Computed values

Crystal & Symmetry & Theory & Result \\
\hline
Pb3SSe2 & C2/c, #15 & DFT (PBEsol) & unit cell volume (24 atoms) 660.3 Å³; volume per atom 27.51 Å³ \\
BaPdIn & P-6m2, #187 & PET-MAD-S 1.6 (machine-learned potential) & unit cell volume 90.43 Å³; number of formula units Z 1 \\
Ba2SrPt9 & R-3m, #166 & DFT (r2SCAN) & unit cell volume (hexagonal axes, 36 atoms) 720.7 Å³ \\
L12 Pd3Sn & Pm-3m, #221 & DFT (r2SCAN) & unit cell volume 64.08 Å³; number of formula units Z 1 \\
MgCrRh4In2 & P4/mmm, #123 & DFT (r2SCAN) & unit cell volume 122.8 Å³; number of formula units Z 1 \\
Cu2InGaS4 & I-42m, #121 & DFT (r2SCAN) & unit cell volume 317.2 Å³; number of atoms in the cell 16; volume per atom 19.83 Å³ \\
W2MoSi6 & C222, #21 & r2SCAN+D3(BJ) & unit cell volume 236.4 Å³; number of atoms in the cell 18 \\
NbPtS2Te2 & P2/m & vdW-DF-cx & unit cell volume (Z = 1) 129.2 Å³; volume per atom 21.54 Å³ \\
Sc3InS & Pm-3m, #221 & DFT (r2SCAN) & unit cell volume 110.9 Å³; number of atoms in the cell 5; volume per atom 22.18 Å³ \\
Ge3Si3N8 & Pm, #6 & vdW-DF-C09 & unit cell volume 162.5 Å³; number of formula units Z 1; volume per atom 11.61 Å³ \\
ordered Zn0.25Cd0.75S & Cm, #8 & Stillinger-Weber (force field) & unit cell volume (16 atoms) 376.1 Å³; volume per atom 23.51 Å³ \\
Ga4As2O9 & Pbam & hybrid DFT (HSE06) & unit cell volume (Z = 2) 371.7 Å³ \\